First-principles data

Ni₂TiO₄ in Fd-3m, #227; r2SCAN+U; Pugh ratio (K/G): 2.62; longitudinal wave velocity: 7.52 km/s; transverse wave speed cT: 3.78 km/s; average speed of sound: 4.24 km/s; characteristic Debye temperature Θ: 578 K; minimum lattice thermal conductivity: 1.8 W/(m K)
Ca₃NF₃ in Pm-3m, #221; r²SCAN; formation energy from the elements: -3.10 eV/atom
U₂Cr₃₀P₁₉ in P-6, #174; r²SCAN; formation energy from the elements: -0.47 eV/atom
2H-BaCoO3 in P63/mmc; r2SCAN+U; modulus of the cobalt nuclear quadrupole coupling e²Qq/h: 129 MHz; position of the highest-frequency peak in the cobalt NQR spectrum: 24.9 MHz; zz component of the O electric-field-gradient tensor in its principal axis system: -12.6 ×10²¹ V/m²; η of the EFG at O: 0.21; modulus of the oxygen nuclear quadrupole coupling e²Qq/h: 7.79 MHz; position of the highest-frequency peak in the oxygen NQR spectrum: 2.32 MHz
stannite-type Cu₂HgGeS₄, Cuᵢ diffusion, ion charge: 1, path: the easiest; HSE06 on a learned potential's paths; Em: 0.29 eV
Ca6MgZn5 in Cmmm; r²SCAN; ε1 at 633 nm: -3.1; ε″(633 nm): 11
Ba₃Mg₂Cu₂P₄ in P-3m1, #164; r²SCAN; Pugh ratio (K/G): 1.47; longitudinal wave velocity: 5.03 km/s; transverse wave speed cT: 3.01 km/s; average speed of sound: 3.33 km/s; characteristic Debye temperature Θ: 343 K; minimum lattice thermal conductivity: 0.74 W/(m K)
Nb₆Cr in C2/m, #12, +1% uniaxial strain along [100]; SevenNet-l3i5 (machine-learned potential); lowest zone-center optical phonon frequency (negative if imaginary): 85.03 cm⁻¹
Fe₂C₂N₃H₃F₅ in C2/c, #15; r²SCAN; free-carrier plasma frequency: 0.62 eV; rms Fermi velocity ⟨v_F²⟩^(1/2): 1.05 ×10⁵ m/s; ρ0λ product: 143 ×10⁻¹⁶ Ω m²; smallest principal plasma frequency: 0.03 eV; plasma frequency along the direction where it is highest: 0.84 eV; ρλ product along the best axis: 78.2 ×10⁻¹⁶ Ω m²
NiAs-type AlAs, substitutional Se impurity at the Al site, 1 in 18; HSE06 (remark: doubtful: it includes the strain energy of another functional's geometry); substitutional energy: 2.16 eV
ThFeCo₄ in P-6m2, #187, (10-10) surface; r²SCAN (remark: on the ThCo side of (10−10), N next to Th, H to Co and Th); dissociation barrier of adsorbed NH₃ (r2SCAN): 0.60 eV; transition-state (TS) energy for NH₃ splitting at the r2SCAN level: -0.265 eV
Nd₃Fe₅O₁₂ garnet; r2SCAN+U (remark: 4f levels left out); ΔE_hull: 3 meV per atom; crystal density: 5.94 g/cc; net non-4f magnetic moment: 5 μB per formula unit